Calculated properties

When orthorhombic CuTa2O6 (Pmmm) is calculated with r2SCAN+U, the volume of the unit cell (36 atoms) is 425.9 Å³ and the volume per atom is 11.83 Å³.